CoZr2O5 [Cmcm] was studied in r²SCAN+U, where its conventional cell volume (32 atoms) equals 434.6 Å³. Within PBE+D3(BJ), Al4P2BiSb [Pmm2] is found to have a conventional cell volume (Z = 1) of 201.7 Å³ and a volume per atom of 25.21 Å³. Within rVV10, C20H10I8O4 [P-1] is found to have a conventional cell volume (Z = 1) of 676.3 Å³. HgCu5 [Amm2] was studied in r²SCAN+D4+SOC, where its conventional cell volume (Z = 2) equals 155.1 Å³. KTi8O16 [P-1] was studied in r²SCAN+U, where its conventional cell volume equals 308.0 Å³ and its number of atoms in the cell equals 25. Within MACE-MPA-0 (machine-learned potential), Pd2Pt3Ni3 [Pmmm] is found to have a conventional cell volume (8 atoms) of 111.5 Å³. Within HSE06 hybrid DFT, La4BiS7 [P-4m2] is found to have a conventional cell volume (12 atoms) of 287.1 Å³. Within r2SCAN meta-GGA, CaMg3Pt2Ga2 [P3m1] is found to have a conventional cell volume (8 atoms) of 156.6 Å³ and a volume per atom of 19.58 Å³. Within HSE06 hybrid DFT, Mg2SbAsTe4Br2 [Cm] is found to have a conventional cell volume of 632.5 Å³ and a number of atoms in the cell of 20. Within DFT (PBE), KSrFe4As4 [C2/m] is found to have a conventional cell volume (20 atoms) of 382.9 Å³ and a volume per atom of 19.14 Å³. In4PAs3 [Fmm2] was studied in PET-MAD-S 1.6 (machine-learned potential), where its conventional cell volume equals 887.0 Å³ and its number of atoms in the cell equals 32. HfZrCu2 [P4mm] was studied in HSE06 hybrid DFT, where its conventional cell volume equals 69.29 Å³ and its number of formula units Z equals 1.